First-principles data

* orthorhombic Cl3Y (Pmmn): vdW-DF unit cell volume (Z = 2) 227.5 Å³